Computed values

Q: What does r2SCAN+U give for Cu4O(AsO4)2 (Pnma)?
A: The formation energy relative to the convex hull is 8 meV atom⁻¹ and the D_calc is 4.96 g/cm3.